[r2SCAN+U] Gd5Co2O12 (P1): spin splitting between the valence band edges = 0.08 eV, energy separation between the spin-up and spin-down conduction band minima = 0.31 eV